| Crystal | Symmetry | Functional | Result |
|---|---|---|---|
| monoclinic Sc6Sb3As2Te | C2/m | r2SCAN | unit cell volume 569.3 Å³; number of atoms in the cell 24; volume per atom 23.72 Å³ |
| FeNbS3 | P21/m | r2SCAN+rVV10 | unit cell volume 194.3 Å³; number of formula units Z 2; volume per atom 19.43 Å³ |
| hexagonal Nb2CP | P6_3/mmc | PBEsol | unit cell volume (8 atoms) 106.4 Å³; volume per atom 13.30 Å³ |
| SrFeRu2O6 | Fm-3m | PET-OMat-S (machine-learned potential) | unit cell volume 483.3 Å³; number of formula units Z 4 |
| trigonal CdBe4S5 | P3m1 | r2SCAN | unit cell volume (Z = 2) 327.2 Å³ |
| trigonal AlTaTiC | P-3m1 | SevenNet-l3i5 (machine-learned potential) | unit cell volume (8 atoms) 114.0 Å³; volume per atom 14.25 Å³ |
| trigonal GeBi2Sb2Te7 | P3m1 | rev-vdW-DF2 | unit cell volume 389.8 Å³; number of atoms in the cell 12 |
| V2C | Pbcn | HSEsol | unit cell volume 124.0 Å³; number of formula units Z 4 |
| orthorhombic AlIn3N3As | Pmmm | PET-MAD-S 1.6 (machine-learned potential) | unit cell volume 114.8 Å³; number of atoms in the cell 8; volume per atom 14.34 Å³ |
| monoclinic Ag2CeTl2Te4 | C2/m | r2SCAN+rVV10 | unit cell volume 544.7 Å³; number of formula units Z 2 |
| tetragonal SnZrSr2O6 | P4/mmm | PBEsol | unit cell volume 137.8 Å³; number of formula units Z 1 |
| rhombohedral Co3Mn | R-3m | SevenNet-0 (machine-learned potential) | unit cell volume (hexagonal axes) 377.4 Å³; number of formula units Z 9 |
| GaB4N3P2 | Cm | HSE06 | unit cell volume 184.6 Å³; number of atoms in the cell 20 |
| orthorhombic Ga3Ir3Fe3Ti2Hf | Imm2 | r2SCAN | unit cell volume 327.6 Å³; number of atoms in the cell 24 |
| monoclinic PtNb4 | C2/m | r2SCAN | unit cell volume (Z = 2) 172.4 Å³; volume per atom 17.24 Å³ |
| rhombohedral Mg | R-3m | LDA | unit cell volume (hexagonal axes) 194.8 Å³; number of atoms in the cell 9 |